Calculated properties

With r²SCAN, we obtain for WMo6Be6B8 (P6_3/m) a volume of the conventional unit cell of 385.1 Å³, a number of atoms in the cell of 42 and a volume per atom of 9.170 Å³.